First-principles data

Crystal, Symmetry, Functional, Result
Ba5Ga5Sn, P-6m2, r2SCAN meta-GGA, average Bader charge of Ba 1.10 e; average Bader charge of Ga -0.66 e; average Bader charge of Sn -2.17 e
Mg8In3Ga2, Cmmm, r2SCAN meta-GGA, average Bader charge of Mg 1.45 e; average Bader charge of In -1.74 e; average Bader charge of Ga -3.17 e
ScNb6Sn5, R-3m, r2SCAN meta-GGA, average Bader charge of Sc 1.52 e; average Bader charge of Nb 0.47 e; average Bader charge of Sn -0.86 e
BaAuP, P213, r²SCAN+rVV10, average Bader charge of Ba 1.30 e; average Bader charge of Au -0.55 e; average Bader charge of P -0.76 e
Tl3AgTe2, P21/c, r²SCAN+rVV10, average Bader charge of Tl 0.39 e; average Bader charge of Ag 0.12 e; average Bader charge of Te -0.65 e
YbHgSn, P6_3mc, r2SCAN meta-GGA, average Bader charge of Yb 1.36 e; average Bader charge of Hg -0.87 e; average Bader charge of Sn -0.48 e
Sr2Pt3Al9, Cmcm, r2SCAN meta-GGA, average Bader charge of Sr 1.20 e; average Bader charge of Pt -4.36 e; average Bader charge of Al 1.19 e
C14H14Br2O2Se, P-1, r²SCAN+rVV10, average Bader charge of C 0.10 e; average Bader charge of H 0.07 e; average Bader charge of O -1.16 e; average Bader charge of Se 0.80 e; average Bader charge of Br -0.43 e
BaLa2Mn3O9, P-3c1, r²SCAN+U, average Bader charge of Ba 1.56 e; average Bader charge of La 2.17 e; average Bader charge of Mn 1.86 e; average Bader charge of O -1.27 e
SrMnSn, P4/nmm, r2SCAN meta-GGA, average Bader charge of Sr 1.34 e; average Bader charge of Mn 0.34 e; average Bader charge of Sn -1.68 e
NaPbMnO4, Imma, r²SCAN+U, average Bader charge of Na 0.88 e; average Bader charge of Pb 2.07 e; average Bader charge of Mn 1.81 e; average Bader charge of O -1.19 e
Y4In5, P6_3/mcm, r2SCAN meta-GGA, average Bader charge of Y 1.41 e; average Bader charge of In -1.13 e
YCo3Ni2, P6/mmm, r2SCAN meta-GGA, average Bader charge of Y 1.70 e; average Bader charge of Co -0.24 e; average Bader charge of Ni -0.50 e
ZrCoAl3, Pnma, r2SCAN meta-GGA, average Bader charge of Zr 1.25 e; average Bader charge of Co -4.28 e; average Bader charge of Al 1.01 e
LuTa6Cl18, R-3, r²SCAN+rVV10, average Bader charge of Lu 2.15 e; average Bader charge of Ta 1.51 e; average Bader charge of Cl -0.62 e
Bi2Hg3S2Cl8, C2/m, r²SCAN+rVV10, average Bader charge of Bi 1.77 e; average Bader charge of Hg 0.71 e; average Bader charge of S -0.35 e; average Bader charge of Cl -0.62 e
ThCo5, P6/mmm, r2SCAN meta-GGA, average Bader charge of Th 1.61 e; average Bader charge of Co -0.32 e
LaIrSn2, Immm, r2SCAN meta-GGA, average Bader charge of La 1.52 e; average Bader charge of Ir -1.50 e; average Bader charge of Sn -0.01 e
Zn3MnO4, I-42m, r²SCAN+U, average Bader charge of Zn 1.27 e; average Bader charge of Mn 1.45 e; average Bader charge of O -1.31 e
K2ScPaSe4, P2/m, r²SCAN+rVV10, average Bader charge of K 0.78 e; average Bader charge of Sc 1.74 e; average Bader charge of Pa 1.94 e; average Bader charge of Se -1.31 e
GaOF, Pmmn, r²SCAN+rVV10, average Bader charge of Ga 2.08 e; average Bader charge of O -1.33 e; average Bader charge of F -0.75 e
RhNb4S8, P6_3/mmc, r2SCAN meta-GGA, average Bader charge of Rh 0.55 e; average Bader charge of Nb 1.58 e; average Bader charge of S -0.86 e
EuNi5In, R-3m, r2SCAN meta-GGA, average Bader charge of Eu 1.29 e; average Bader charge of Ni -0.31 e; average Bader charge of In 0.25 e
CrMnB, C2/m, r2SCAN meta-GGA, average Bader charge of Cr 0.62 e; average Bader charge of Mn 0.35 e; average Bader charge of B -0.98 e
U3Np2P2, C2/m, r2SCAN meta-GGA, average Bader charge of U 0.73 e; average Bader charge of Np 0.30 e; average Bader charge of P -1.39 e
NdTe2Se, Cmcm, r²SCAN+rVV10, average Bader charge of Nd 1.81 e; average Bader charge of Te -0.27 e; average Bader charge of Se -1.28 e
CaNi5P3, Cmcm, r2SCAN meta-GGA, average Bader charge of Ca 1.43 e; average Bader charge of Ni 0.08 e; average Bader charge of P -0.61 e
WPd6Cu, P4/mmm, r2SCAN meta-GGA, average Bader charge of W 1.19 e; average Bader charge of Pd -0.24 e; average Bader charge of Cu 0.25 e
GdMoO4F, P21/c, r2SCAN meta-GGA, average Bader charge of Gd 2.31 e; average Bader charge of Mo 2.77 e; average Bader charge of O -1.07 e; average Bader charge of F -0.79 e
TiPd8Sn2, C2/m, r2SCAN meta-GGA, average Bader charge of Ti 1.59 e; average Bader charge of Pd -0.40 e; average Bader charge of Sn 0.79 e
Ni5Ga2Ge, I4/mmm, r2SCAN meta-GGA, average Bader charge of Ni -0.15 e; average Bader charge of Ga 0.31 e; average Bader charge of Ge 0.15 e
KSrHgSb, F-43m, r²SCAN+rVV10, average Bader charge of K 0.72 e; average Bader charge of Sr 1.40 e; average Bader charge of Hg -0.49 e; average Bader charge of Sb -1.63 e